First-principles data

ThNi2Al3 (space group P6/mmm) by r²SCAN → unit cell volume 98.22 Å³, number of atoms in the cell 6, volume per atom 16.37 Å³
In4AlAs2Sb3 (space group R3m) by LDA → conventional cell volume (hexagonal axes, 30 atoms) 912.7 Å³, volume per atom 30.42 Å³
HfAl2Ru3 (space group P-3m1) by GGA-PBEsol → volume of the unit cell 85.87 Å³, number of formula units Z 1, volume per atom 14.31 Å³
BeHgS2 (space group I-42d) by PET-MAD-S 1.6+D3(BJ) (machine-learned potential) → cell volume 302.0 Å³, number of atoms in the cell 16